Calculations on strontium gallium arsenide (SrGaAs) (space group Pnma, No. 62) with r2SCAN+rVV10 yield a convex hull distance ΔE_hull of 19 meV/atom, an E_coh per atom of 3.64 eV per atom, a total DOS at the Fermi energy of 0.05 per eV per atom, a band-structure Sommerfeld coefficient γ_band of 0.33 mJ/(mol K²) and a ρ of 5.02 g/cc.

With r2SCAN, we obtain for Pd₃BaAsP (space group Cmcm, No. 63) a convex hull distance ΔE_hull of 83 meV/atom, an E_coh per atom of 4.16 eV per atom, a total DOS at the Fermi energy of 0.43 per eV per atom, a band-structure Sommerfeld coefficient γ_band of 6.12 mJ/(mol K²) and a ρ of 7.12 g/cc.

Calculations on Sr3Ag2As4 (space group C2/m) with r2SCAN+rVV10 yield a convex hull distance ΔE_hull of 79 meV/atom, an E_coh per atom of 3.56 eV per atom, a total DOS at the Fermi energy of 0.11 per eV per atom, a band-structure Sommerfeld coefficient γ_band of 2.34 mJ/(mol K²) and a ρ of 5.74 g/cc.

With r2SCAN, we obtain for vanadium nickel germanide (VNi₁₅Ge₄) (space group P4/mmm, No. 123) a convex hull distance ΔE_hull of 0.0 meV/atom, an E_coh per atom of 4.74 eV per atom, a total DOS at the Fermi energy of 0.26 per eV per atom, a band-structure Sommerfeld coefficient γ_band of 12.4 mJ/(mol K²) and a ρ of 9.23 g/cc.

With r2SCAN, we obtain for intermetallic ScIrAl (space group Pnma, No. 62) a convex hull distance ΔE_hull of 63 meV/atom, an E_coh per atom of 5.91 eV per atom, a total DOS at the Fermi energy of 0.64 per eV per atom, a band-structure Sommerfeld coefficient γ_band of 4.50 mJ/(mol K²), a ρ of 8.53 g/cc and a spin-orbit-corrected formation energy per atom of -0.986 eV per atom.

With r2SCAN, we obtain for barium ruthenium oxide (BaRu₃O₁₂) (space group R3c, No. 161) a convex hull distance ΔE_hull of 123 meV/atom, an E_coh per atom of 4.49 eV per atom, a total DOS at the Fermi energy of 0.75 per eV per atom, a band-structure Sommerfeld coefficient γ_band of 28.5 mJ/(mol K²) and a ρ of 2.96 g/cc.

With r2SCAN, we obtain for intermetallic Pt₇Ag₄ (space group Cm, No. 8) a convex hull distance ΔE_hull of 44 meV/atom, an E_coh per atom of 4.67 eV per atom, a total DOS at the Fermi energy of 0.86 per eV per atom, a band-structure Sommerfeld coefficient γ_band of 22.3 mJ/(mol K²), a ρ of 17.09 g/cc and a spin-orbit-corrected formation energy per atom of -0.005 eV per atom.

Calculations on bismuth copper sulfide (Bi₂Cu₄S₅) (space group R3̄m, No. 166) with r2SCAN yield a convex hull distance ΔE_hull of 118 meV/atom, an E_coh per atom of 3.38 eV per atom, a total DOS at the Fermi energy of 0.37 per eV per atom, a band-structure Sommerfeld coefficient γ_band of 9.7 mJ/(mol K²), a ρ of 6.53 g/cc and a spin-orbit-corrected formation energy per atom of -0.195 eV per atom.

With r2SCAN, we obtain for intermetallic PtAgAu₂ (space group Cm, No. 8) a convex hull distance ΔE_hull of 24 meV/atom, an E_coh per atom of 3.88 eV per atom, a total DOS at the Fermi energy of 0.34 per eV per atom, a band-structure Sommerfeld coefficient γ_band of 3.24 mJ/(mol K²), a ρ of 17.24 g/cc and a spin-orbit-corrected formation energy per atom of -0.025 eV per atom.

With r2SCAN, we obtain for NbNiSn (space group F-43m) a convex hull distance ΔE_hull of 97 meV/atom, an E_coh per atom of 4.97 eV per atom, a total DOS at the Fermi energy of 1.12 per eV per atom, a band-structure Sommerfeld coefficient γ_band of 7.95 mJ/(mol K²), a ρ of 8.42 g/cc and a spin-orbit-corrected formation energy per atom of -0.191 eV per atom.

With r2SCAN, we obtain for intermetallic Ca₃ZnGa₂ (space group P4/mmm, No. 123) a convex hull distance ΔE_hull of 54 meV/atom, an E_coh per atom of 2.63 eV per atom, a total DOS at the Fermi energy of 0.50 per eV per atom, a band-structure Sommerfeld coefficient γ_band of 7.08 mJ/(mol K²) and a ρ of 3.70 g/cc.

Calculations on intermetallic Pd₄Zn₃ (space group R3̄, No. 148) with r2SCAN yield a convex hull distance ΔE_hull of 13 meV/atom, an E_coh per atom of 3.51 eV per atom, a total DOS at the Fermi energy of 0.39 per eV per atom, a band-structure Sommerfeld coefficient γ_band of 6.51 mJ/(mol K²) and a ρ of 10.46 g/cc.

With r2SCAN, we obtain for intermetallic Pt₄AgAu₄ (space group I4/mmm, No. 139) a convex hull distance ΔE_hull of 43 meV/atom, an E_coh per atom of 4.35 eV per atom, a total DOS at the Fermi energy of 0.58 per eV per atom, a band-structure Sommerfeld coefficient γ_band of 12.42 mJ/(mol K²), a ρ of 18.86 g/cc and a spin-orbit-corrected formation energy per atom of 0.011 eV per atom.

Calculations on zirconium manganese carbide (ZrMnC) (space group P6̄2m, No. 189) with r2SCAN yield a convex hull distance ΔE_hull of 427 meV/atom, an E_coh per atom of 5.75 eV per atom, a total DOS at the Fermi energy of 0.49 per eV per atom, a band-structure Sommerfeld coefficient γ_band of 3.45 mJ/(mol K²) and a ρ of 7.14 g/cc.

With r2SCAN+rVV10, we obtain for mercury protactinium chloride (HgPaCl₂) (space group R3̄m, No. 166) a convex hull distance ΔE_hull of 127 meV/atom, an E_coh per atom of 3.92 eV per atom, a total DOS at the Fermi energy of 0.51 per eV per atom, a band-structure Sommerfeld coefficient γ_band of 4.80 mJ/(mol K²), a ρ of 7.79 g/cc and a spin-orbit-corrected formation energy per atom of -1.347 eV per atom.

Calculations on copper gold silicide (Cu₂Au₅Si) (space group Cmcm, No. 63) with r2SCAN yield a convex hull distance ΔE_hull of 42 meV/atom, an E_coh per atom of 3.69 eV per atom, a total DOS at the Fermi energy of 0.25 per eV per atom, a band-structure Sommerfeld coefficient γ_band of 4.72 mJ/(mol K²), a ρ of 15.09 g/cc and a spin-orbit-corrected formation energy per atom of -0.004 eV per atom.